- monoclinic BaSrBiCl (Cm, No. 8): r2SCAN bulk modulus 22 GPa
- NiAs-type IrSn: r2SCAN bulk modulus 173 GPa